Computed values

pyroxene-type BiGaO3 (001) with a tetragonal Ga2AsP (112) [zincblende (110)] overlayer / r2SCAN+rVV10 with HSE06 band edges / VBO (Ga2AsP − BiGaO3): 2.10 eV / CBO (Ga2AsP − BiGaO3): 0.916 eV
Fm-3m Mg2Ge(110) on I41/a HfGeO4(112) / r2SCAN+rVV10 with HSE06 band edges / VBO (Mg2Ge − HfGeO4): 3.70 eV / CBO (Mg2Ge − HfGeO4): -2.12 eV
hexagonal MoS2 (0001) with a rhombohedral Bi2Se3 (0001) overlayer / r2SCAN+rVV10 with HSE06 band edges / VBO (Bi2Se3 − MoS2): -0.15 eV
tetragonal NbO2 (100) with an orthorhombic Ca2SnO4 (010) overlayer / r2SCAN+rVV10 with HSE06 band edges / VBO (Ca2SnO4 − NbO2): -3.58 eV / CBO (Ca2SnO4 − NbO2): -0.62 eV
grossite CaAl4O7 (11-1) with a cubic CdTe (110) overlayer / r2SCAN+rVV10 with HSE06 band edges / VBO (CdTe − CaAl4O7): 1.78 eV / CBO (CdTe − CaAl4O7): -2.81 eV
orthorhombic MgSiN2 (100) with a tetragonal AlInAs2 (112) [zincblende (110)] overlayer / r2SCAN+rVV10 with HSE06 band edges / VBO (AlInAs2 − MgSiN2): 1.99 eV / CBO (AlInAs2 − MgSiN2): -2.20 eV
trigonal La2O3 (0001) with a trigonal Se (10-10) overlayer / r2SCAN+rVV10 with HSE06 band edges / VBO (Se − La2O3): 0.97 eV / CBO (Se − La2O3): -2.73 eV
orthorhombic Na2PtO2 (011) with an orthorhombic Cs2Se3 (110) overlayer / r2SCAN+rVV10 with HSE06 band edges / VBO (Cs2Se3 − Na2PtO2): -0.54 eV / CBO (Cs2Se3 − Na2PtO2): -2.09 eV
orthorhombic CsPbBr3 (010) with an orthorhombic BiInO3 (110) overlayer / r2SCAN+rVV10 with HSE06 band edges / VBO (BiInO3 − CsPbBr3): -2.48 eV / CBO (BiInO3 − CsPbBr3): -0.312 eV
P4/nmm LaCuOS(001) on I4/mmm Ba2ZnN2(001) / r2SCAN+rVV10 with HSE06 band edges / VBO (LaCuOS − Ba2ZnN2): -0.74 eV / CBO (LaCuOS − Ba2ZnN2): 0.94 eV
rhombohedral BiFeO3 (11-20) with a tetragonal Si3Ge (112) [diamond structure (110)] overlayer / r2SCAN+rVV10 with HSE06 band edges / VBO (Si3Ge − BiFeO3): 2.35 eV / CBO (Si3Ge − BiFeO3): -0.21 eV
tetragonal SnO2 (100) with a rhombohedral RbLaO2 (0001) overlayer, fit 2 / r2SCAN+rVV10 with HSE06 band edges / VBO (RbLaO2 − SnO2): 2.83 eV / CBO (RbLaO2 − SnO2): 4.73 eV